First-principles data

PdAu₂ [C2/m], -3.6% uniaxial deformation along [010] / PBEsol+DMFT / Sommerfeld constant 1.950 mJ/(mol K²)
Y₆MnSn₂, thin (10-10)-oriented layer, ~14 Å thick, indexed on the ordered crystal's axes / PBEsol+DMFT / Sommerfeld constant 25.929 mJ/(mol K²)
KNi₂Te₂ [Fmmm] / PBEsol+DMFT / Sommerfeld constant 18.170 mJ/(mol K²)
Zr₂Sn [I4/mmm] / PET-OMAD-S (machine-learned potential) / softest optical mode frequency at q = 0 (negative if unstable) 156.2 cm-1 / mean linear thermal expansivity at 300 K 8.282 ppm/K / linear thermal expansion coefficient perpendicular to the c axis at 300 K 7.924 ppm/K / CTE ∥ c at 300 K 8.997 ppm/K / overall Grueneisen parameter (T = 300 K) 1.390 / heat capacity at constant pressure (300 K) 72.45 J/(mol K)
MgRhGe₄ [I4/mcm] / r2SCAN / energy above the convex hull 161 meV atom⁻¹ / atomization energy per atom 3.92 eV per atom / DOS at EF 0.31 per eV per atom / bare electronic specific heat coefficient γ 4.38 mJ/(mol K²) / mass per unit volume 6.55 g/cm³
Zr4GaAl [P4/mcc] / r2SCAN / energy above the convex hull 23 meV atom⁻¹ / atomization energy per atom 5.31 eV per atom / DOS at EF 0.86 per eV per atom / bare electronic specific heat coefficient γ 12.18 mJ/(mol K²) / mass per unit volume 6.18 g/cm³
NbSe [Pmc21] / PET-MAD, harmonic, at constant volume, on a structure that the potential relaxed and DFT didn't / harmonic phonon heat capacity at 298 K calculated with a machine-learned potential 46.8 J/(mol K)
Hf₂ZrTa₃Mn₆ [Cmmm] / PBEsol+DMFT / Sommerfeld constant 34.33 mJ/(mol K²)
IrInGe [Pnma] / r2SCAN / energy above the convex hull 56 meV atom⁻¹ / atomization energy per atom 4.71 eV per atom / DOS at EF 0.42 per eV per atom / bare electronic specific heat coefficient γ 2.97 mJ/(mol K²) / mass per unit volume 12.06 g/cm³ / formation energy per atom including spin-orbit coupling -0.228 eV per atom
DyZn2 [Imma] / r2SCAN / phonon entropy Sph(50 K) 16.8 J/(mol K) / phonon entropy Sph(100 K) 48.6 J/(mol K) / phonon entropy Sph(200 K) 93.3 J/(mol K) / phonon entropy Sph(298 K) 121.8 J/(mol K) / phonon entropy Sph(600 K) 173.1 J/(mol K) / phonon entropy Sph(1000 K) 211.2 J/(mol K)
PdAu₄Zn [C2/m] / r2SCAN / energy above the convex hull 53 meV atom⁻¹ / atomization energy per atom 3.37 eV per atom / DOS at EF 0.31 per eV per atom / bare electronic specific heat coefficient γ 4.44 mJ/(mol K²) / mass per unit volume 16.12 g/cm³ / formation energy per atom including spin-orbit coupling -0.160 eV per atom
Nb2Ni2Sn [Cmmm] / r2SCAN / energy above the convex hull 79 meV atom⁻¹ / atomization energy per atom 5.28 eV per atom / DOS at EF 0.58 per eV per atom / bare electronic specific heat coefficient γ 6.85 mJ/(mol K²) / mass per unit volume 9.06 g/cm³ / formation energy per atom including spin-orbit coupling -0.193 eV per atom